First-principles data

[GLLB-SC] Mg2Si (Fm-3m), +0.8% uniaxial strain along [111]: calculated smallest direct gap = 2.488 eV; vs observed: unstrained Mg2Si (fluorite, Fm-3m): smallest direct gap = 2.1 eV (Γ15 to Γ1 transition, from optical spectra)
[r²SCAN] Li2 Pb1 S4 Si1 (I-42m): nearest neighbours (Si–S) = 2.13 Å, nearest neighbours (Li–S) = 2.46 Å, nearest neighbours (Pb–S) = 3.08 Å